First-principles data

Cu5 Sc1 Zn2 [P4/mmm, no. 123] was studied in r²SCAN, where its field gradient Vzz (Sc) equals -0.53 ×10²¹ V/m², its field gradient's asymmetry (Sc) equals 0.00, its quadrupole coupling size (Sc) equals 2.82 MHz and its highest NQR line (Sc) equals 0.603 MHz.

C1 Rh6 Sc2 [Fm-3m, no. 225] was studied in r²SCAN, where its field gradient Vzz (Sc) equals 0.00 ×10²¹ V/m², its field gradient Vzz (Rh) equals -2.11 ×10²¹ V/m², its field gradient's asymmetry (Rh) equals 0.00 and its field gradient Vzz (C) equals 0.00 ×10²¹ V/m².